Simulation summary

compound, space group, functional, remark, result
TiZn3/GaSb(001), -, r²SCAN with HSE06 band edges, this method failed its lab check, electron barrier 0.38 eV; hole barrier 0.16 eV
triclinic CrCo3La4O12, "P-1, No. 2", r²SCAN+U, -, bulk over shear modulus 1.98; longitudinal sound speed 6.49 km/s; transverse sound speed 3.57 km/s; mean sound speed 3.98 km/s; Debye temperature 527 K; minimum lattice thermal conductivity 1.5 W/(m K)